Calculated properties

A neutral Sb vacancy (site 3 of 10) in ordered In₀.₁Al₀.₉Sb in P1 (40-atom cell, from the pure elements) was studied in r2SCAN+D4, where its formation energy equals 3.67 eV.
Within PET-OMat-S (machine-learned potential), a neutral Ga vacancy (5-fold site) in CaPtPdGa₂ intermetallic in P4/nmm (30-atom cell, from the pure elements) (remark: doubtful: it relaxed to a cell whose proportions differ from the given one's by over 8%) is found to have a formation energy of 1.70 eV.
A neutral Ir vacancy (13-fold site) in Ir3Ge in I4/mcm (32-atom cell, Ir-rich) was studied in BLYP (remark: doubtful: it includes the strain energy of another functional's geometry), where its formation energy equals 0.02 eV.
A neutral Pt vacancy (next to 6 Se) in Pt₃Se₄ (platinum selenide) in R3̄m (28-atom cell, Se-rich) was studied in HSE06 (remark: doubtful: it includes the strain energy of another functional's geometry), where its formation energy equals 2.98 eV.